DFT (PBEsol) run on L21 MnFe2Ga (#225) (remark: not the ground state) finished: lowest zone-centre optic mode frequency (negative when imaginary) = 234.3 cm^-1
HSE06 hybrid DFT run on orthorhombic Ba2InSbSe5 (#36), Mg(In) defect (remark: further charges may be stable; By its imaginary polar vibration the perfect crystal would distort at 0 K, and these numbers are for the undistorted form) finished: (+/-) charge transition level above the VBM = 0.12 eV, (+/-) charge transition level below the CBM = 1.36 eV
r2SCAN meta-GGA run on tetragonal Ba2SrCaRh (#123) finished: on-site magnetic moment m_Sr = 0.11 μ_B, on-site magnetic moment m_Rh = 0.05 μ_B
HSE06 hybrid DFT run on orthorhombic ZnSiAsP (#24), V(Zn) defect (remark: further charges may be stable) finished: (2+/2-) charge transition level above the VBM = 0.26 eV, (2+/2-) charge transition level below the CBM = 1.56 eV